When Mg3Ga2Te4 in I41/amd, #141 is calculated with r2SCAN+rVV10 with independent particles and HSE06's gap, the ion-clamped dielectric constant within the independent-particle approximation (IPA) is 7.34, the maximum theoretical power conversion efficiency (PCE) of a solar absorber layer 500 nm thick is 17.1 % and the abs. coeff. (589 nm) is 6.42 per μm.